DFT results

formula	space group	case	functional	remark	result
monoclinic La$_6$RuAu$_2$	P2$_1$/c, No. 14	-	r2SCAN	-	partial DOS of La 5d states at E$_F$ per eV and La atom 1.06; partial DOS of La 4f states at E$_F$ per eV and La atom 0.11; partial DOS of Ru 4d states at E$_F$ per eV and Ru atom 0.30; partial DOS of Au 5d states at E$_F$ per eV and Au atom 0.054
Ho2Mo3Si4	P21/c	-	r2SCAN	-	elastic constant C$_{11}$ 297 GPa; elastic constant C$_{12}$ 115 GPa; elastic constant C$_{13}$ 94.5 GPa; elastic constant C$_{22}$ 293 GPa; elastic constant C$_{23}$ 88.5 GPa; elastic constant C$_{33}$ 326 GPa
KCl(110) grown on GeSe(001)	-	-	r²SCAN+rVV10 with HSE06 band edges	-	ΔE$_v$ (film relative to the substrate) -3.06 eV; ΔE$_c$ (film relative to the substrate) 2.20 eV
I4/mmm SrO2(001) on P4/nmm BaHCl(001)	-	-	r²SCAN+rVV10 with HSE06 band edges	-	ΔE$_v$ (film relative to the substrate) 0.09 eV; ΔE$_c$ (film relative to the substrate) 0.36 eV
La2Rh5ZnB2	P4/mbm	-	r2SCAN	-	plasma energy 3.60 eV; √⟨v_F²⟩ 4.83 ×10⁵ m/s; product of resistivity and mean free path 19.4 ×10⁻¹⁶ Ω m²; ω$_p$,min 3.17 eV; max. plasma freq. 4.34 eV; electrical resistivity times electron mean free path (ρ·λ) for transport along the best axis 13.2 ×10⁻¹⁶ Ω m²
rhombohedral TiNbC$_2$	R$\bar{3}$m, No. 166	-	r2SCAN	-	titanium 3d occupation number per atom 2.7; occupied Ti 3d band center relative to the Fermi level -3.64 eV; niobium 4d occupation number per atom 3.9; carbon 2p occupation number per atom 3.3; occupied C 2p band center relative to the Fermi level -3.96 eV
monoclinic lead(II) selenate	P2$_1$/c, No. 14	-	r2SCAN	-	compression modulus 57 GPa
1L-PtSTe/1L-PdS$_2$	-	-	r²SCAN+rVV10 with HSE06 band edges	this method failed a lab check: barrier for holes	ΔE$_v$ (bottom layer relative to the top layer) -1.19 eV
tetragonal La$_2$GeS	I4$_1$/amd, No. 141	-	r²SCAN+rVV10	-	mean Bader charge on lanthanum atoms 1.60 e; mean Bader charge on germanium atoms -1.75 e; mean Bader charge on sulfur atoms -1.44 e
monoclinic Ca$_2$HfZrSbP$_3$	Pm, No. 6	-	HSE06	-	volume 22.7 Å³/atom
rhombohedral CsTlO$_2$	R$\bar{3}$m, No. 166	-	r2SCAN	-	root-mean-square displacement of Cs along one axis at 0 K 0.042 angstrom; root-mean-square displacement of Tl along one axis at 0 K 0.032 angstrom; root-mean-square displacement of O along one axis at 0 K 0.063 angstrom
SrMgPCl	P3m1	-	mTASK	doubtful	directional harmonic mean hole mass ⟨1/m$_h$*⟩⁻¹ 0.680 m0
PtOF2	Pca21	sheet, 2 layers	r²SCAN+D3(BJ)	-	energy of cleavage 0.31 J/m2
rhombohedral GaAl$_3$O$_6$	R$\bar{3}$, No. 148	(10$\bar{1}$1) facet, GaO termination above O	r2SCAN	-	calculated surface electronic gap 3.70 eV
Zr6Cu7Zn16	Fm-3m	neutral Zr vacancy, Zr-rich	r2SCAN	-	formation enthalpy 2.69 eV
monoclinic CoPd$_5$Se$_{12}$	C2/m, No. 12	-	r²SCAN+rVV10	-	ρλ figure of merit along the worst transport axis 66.8 ×10⁻¹⁶ Ω m²
monoclinic C$_2$H$_3$ClCu$_2$N$_4$S	C2/c, No. 15	-	r²SCAN+rVV10	-	average electron effective mass 14.00 m0
monoclinic ScSeS	C2/m, No. 12	-	r2SCAN	-	distance to the convex hull 63 meV per atom; energy of cohesion 4.87 eV per atom; ρ 3.80 g cm⁻³
half-Heusler YPdSb	F$\bar{4}$3m, No. 216	free carriers (electrons)	HSE06 + spin-orbit coupling	-	largest ratio of power factor to scattering time at 300 K 22 ×10¹⁰ W/(m K² s); largest ratio of power factor to scattering time at 600 K 53 ×10¹⁰ W/(m K² s); largest ratio of power factor to scattering time at 900 K 88 ×10¹⁰ W/(m K² s)
tetragonal cobalt(III) phosphate	I$\bar{4}$, No. 82	-	HSE06	-	calculated band gap 3.06 eV
Ni(001)/rock salt-type NaF(001) interface	-	-	r²SCAN+rVV10	-	interface spacing 2.32 angstrom
triclinic NaTlHg$_2$Cl$_8$	P$\bar{1}$, No. 2	-	r²SCAN + spin-orbit coupling	-	spin-splitting energy ΔE (VB) 0.00 meV; valence-band spin-splitting coefficient α 0.00 eV Å; conduction-band spin splitting 0.00 meV; linear spin-splitting coefficient of the conduction band 0.00 eV Å
hexagonal WMo$_3$Se$_2$S$_6$	P$\bar{6}$m2, No. 187	-	r²SCAN+rVV10	-	hole effective mass in the ab plane 0.66 m0; c-axis hole effective mass 4.1 m0
Ni4B3	C2/c	dilute Al solute	r2SCAN	it replaces Ni; with a chemical potential of -0.48 eV for the replaced atom	solution energy relative to the elemental solute -0.18 eV